Crystal	Space group	System	Functional	Remark	Result
antifluorite Li₂O	-	lithium-site vanadium	hybrid DFT (HSE06)	-	transition level above valence band (+3/+2) 0.89 eV; transition level below conduction band (+3/+2) 5.77 eV; transition level above valence band (+2/+1) 3.50 eV; transition level below conduction band (+2/+1) 3.15 eV; transition level above valence band (+1/0) 4.73 eV; transition level below conduction band (+1/0) 1.92 eV
α-SrCN2	Pnma	Mn on Sr's site	r2SCAN with HSE06 band edges	further charges may be stable	transition level above valence band (+2/+1) 0.53 eV; transition level below conduction band (+2/+1) 4.30 eV; transition level above valence band (+1/0) 1.31 eV; transition level below conduction band (+1/0) 3.52 eV; transition level above valence band (0/-2) 4.79 eV; transition level below conduction band (0/-2) 0.04 eV
Hf2ON2	I4/mmm	Fe on Hf's site	r2SCAN with HSE06 band edges	-	transition level above valence band (0/-1) 1.30 eV; transition level below conduction band (0/-1) 1.73 eV; transition level above valence band (-1/-2) 2.77 eV
Sr2AlGeP	P21/m	Li on Sr's site, site 2e at 0.18 0.25 0.4	r2SCAN+rVV10 with HSE06 band edges	-	transition level above valence band (0/-1) 0.01 eV; transition level below conduction band (0/-1) 0.68 eV
ZnSe2O5	Pbcn	O vacancy, site 8d at 0.2 0.21 0.16	r2SCAN with HSE06 band edges	further charges may be stable	transition level above valence band (+2/+1) 1.43 eV; transition level below conduction band (+2/+1) 2.97 eV; transition level above valence band (+1/0) 1.73 eV; transition level below conduction band (+1/0) 2.67 eV
orthorhombic SrZrO₃	Pnma, orthorhombic	v(O) defect, Wyckoff site 4c, atomic coordinates 0.48, 0.25, 0.57	DD-RSH-CAM	further charges may be stable	transition level above valence band (+2/+1) 4.37 eV; transition level below conduction band (+2/+1) 2.22 eV; transition level above valence band (+1/0) 5.32 eV; transition level below conduction band (+1/0) 1.27 eV
monoclinic Zn₂TeSe	Cm, monoclinic	Ni(Zn) defect, Wyckoff position 2a (0.24, 0, 0.75)	hybrid DFT (HSE06)	-	transition level above valence band (0/-1) 1.15 eV; transition level below conduction band (0/-1) 0.95 eV
triclinic Al₁₁O₁₅N	P1, triclinic	C(N) defect	hybrid DFT (HSE06)	-	transition level above valence band (0/-1) 3.07 eV; transition level below conduction band (0/-1) 2.89 eV
orthorhombic BaSc₂Te₄	Pnma, orthorhombic	v(Te) defect, Wyckoff site 4c, atomic coordinates 0.38, 0.25, 0.53	hybrid DFT (HSE06)	further charges may be stable	transition level above valence band (+2/+1) 0.95 eV; transition level below conduction band (+2/+1) 0.09 eV; transition level above valence band (+1/0) 1.02 eV; transition level below conduction band (+1/0) 0.02 eV
hexagonal MoTe₂	P-6m2, hexagonal	Te(Mo) defect, Wyckoff position 2h (1/3, 2/3, 0.32)	hybrid DFT (HSE06)	-	transition level above valence band (+1/0) 0.46 eV; transition level below conduction band (+1/0) 0.82 eV; transition level above valence band (0/-1) 0.57 eV; transition level below conduction band (0/-1) 0.71 eV
InGaO3	R-3	Cl on O's site	hybrid DFT (HSE06)	-	transition level above valence band (+1/0) 3.40 eV; transition level below conduction band (+1/0) 0.02 eV
monoclinic SbO₂F	Cc, monoclinic	v(O) defect, Wyckoff position 4a (0.07, 0.08, 0.75)	DD-RSH-CAM	further charges may be stable	transition level above valence band (+2/0) 3.26 eV; transition level below conduction band (+2/0) 1.68 eV; transition level above valence band (0/-1) 4.77 eV
monoclinic HgCd₂S₃	Cc, monoclinic	Li(Cd) defect, Wyckoff position 4a (0.5, 0.08, 0.5)	hybrid DFT (HSE06)	-	transition level above valence band (+1/-1) 0.30 eV; transition level below conduction band (+1/-1) 1.22 eV
monoclinic AgCdInSe₃	Cm, monoclinic	Cd(In) defect	hybrid DFT (HSE06)	-	transition level above valence band (0/-1) 0.02 eV; transition level below conduction band (0/-1) 0.72 eV
orthorhombic CsAsSe₂	Pbca, orthorhombic	Csᵢ defect	hybrid DFT (HSE06)	further charges may be stable	transition level above valence band (+1/0) 1.35 eV; transition level below conduction band (+1/0) 0.65 eV
monoclinic SiSeS	P2₁/c, monoclinic	Al(Si) defect	r2SCAN+rVV10 with HSE06 band edges	-	transition level above valence band (0/-1) 1.08 eV; transition level below conduction band (0/-1) 2.61 eV
double perovskite Ba₂TmNbO₆	-	Ti(Nb) defect	r2SCAN with HSE06 band edges	4f levels left out	transition level above valence band (0/-1) 0.93 eV; transition level below conduction band (0/-1) 3.57 eV
amorphous Al3O3N	-	Eu on Al's site, mean over sites	hybrid DFT (HSE06)	this method failed its lab check in oxides; a learned potential made the glass; the carrier often lies away from the defect	transition level above valence band (+1/0) 0.87 eV; transition level below conduction band (+1/0) 3.70 eV
Rh2O3(II)-type In₂O₃	-	Oᵢ defect	hybrid DFT (HSE06)	-	transition level above valence band (+2/0) 0.83 eV; transition level below conduction band (+2/0) 1.64 eV
rutile (TiO₂)	-	Mg(Ti)-Mg(Ti) complex	DFT (r2SCAN)	sensitive to the host's soft mode; the host may rearrange around Mg_Ti–Mg_Ti(0); Mg_Ti–Mg_Ti(-4) may not be converged	transition level above valence band (0/-4) -0.13 eV
triclinic C₃H₄BN₂Cl₃	P-1, triclinic	v(C) defect, crystallographic site 2i, (x, y, z) = (0.3, 0.74, 0.8)	hybrid DFT (HSE06)	-	transition level above valence band (0/-1) 3.65 eV; transition level below conduction band (0/-1) 2.04 eV; transition level above valence band (-1/-2) 5.47 eV; transition level below conduction band (-1/-2) 0.22 eV
tetragonal AgInTe₂	I-42d, tetragonal	v(Te) defect	DD-RSH-CAM	-	transition level above valence band (+2/0) 0.21 eV; transition level below conduction band (+2/0) 1.05 eV
tetragonal Ag₂ZnSnTe₄	I-4, tetragonal	Zn(Ag) defect, Wyckoff position 2a (0, 0, 0)	r2SCAN+rVV10 with HSE06 band edges	-	transition level above valence band (+1/0) 0.87 eV; transition level below conduction band (+1/0) 0.01 eV
orthorhombic SrCaSi	Pnma, orthorhombic	P(Si) defect	r2SCAN with HSE06 band edges	further charges may be stable	transition level above valence band (+1/0) 0.85 eV; transition level below conduction band (+1/0) 0.01 eV